DFT results

YAl₅B₂N₈ (space group P3m1, No. 156)
functional: hybrid DFT (HSE06)
volume of the conventional unit cell (Z = 1): 160.9 Å³

InAl₆P₇ (space group Imm2, No. 44)
functional: vdW-DF2
unit cell volume: 627.2 Å³
number of formula units Z: 2

M'-YTaO4 (space group P2/c)
functional: SevenNet-l3i5 (machine-learned potential)
cell volume (Z = 2): 152.4 Å³

Mg₃Zn₂O₅ (space group C2/m, No. 12)
functional: r2SCAN+D3(BJ)-ATM
unit-cell volume (20 atoms): 187.8 Å³
volume per atom: 9.389 Å³